r²SCAN predicts that Y4Zr2As5P in Cm has a unit-cell volume of 544.1 Å³, a number of formula units Z of 2 and a volume per atom of 22.67 Å³. r2SCANh gives β′-Ni2TiAl a unit-cell volume of 198.4 Å³ and a number of atoms in the cell of 16. PET-OMAD-S (machine-learned potential) predicts that rutile-type osmium dioxide has a cell volume of 63.08 Å³ and a number of formula units Z of 2. GGA-PBE predicts that Ga10P8SbAs in Pm has a unit cell volume of 439.1 Å³ and a number of formula units Z of 1. MACE-MPA-0 (machine-learned potential) gives LaAuSbBi in Pmm2 a unit-cell volume of 221.1 Å³, a number of atoms in the cell of 8 and a volume per atom of 27.64 Å³. MACE-MPA-0 (machine-learned potential) gives Co11Si5 in Pm-3m a volume of the unit cell of 170.8 Å³ and a number of atoms in the cell of 16. r²SCAN predicts that chalcopyrite copper indium diselenide in I-42d has a unit cell volume of 393.1 Å³ and a number of atoms in the cell of 16. PET-OMat-S (machine-learned potential) predicts that In2PAs in R3m has a volume of the unit cell (hexagonal axes) of 336.4 Å³, a number of formula units Z of 3 and a volume per atom of 28.03 Å³. GGA-PBEsol predicts that antimony phosphate in Cmcm has a cell volume of 326.2 Å³, a number of formula units Z of 4 and a volume per atom of 13.59 Å³. r²SCAN gives In3Sn in C2/m a unit cell volume (8 atoms) of 213.3 Å³ and a volume per atom of 26.67 Å³. r²SCAN gives CrTiVTe4 in Cm a cell volume of 355.5 Å³, a number of formula units Z of 2 and a volume per atom of 25.39 Å³. GGA-PBEsol predicts that Hf4ZrN5 in Immm has a unit cell volume of 229.1 Å³ and a number of formula units Z of 2.